Computed values

We ran PET-OMAD-S (machine-learned potential) on CaScB4 (P6/mmm, No. 191) and found that its cell volume (6 atoms) is 65.12 Å³. When NaInGeS4 (I-4) is calculated with DFT (r2SCAN), the volume of the conventional unit cell (14 atoms) is 373.0 Å³.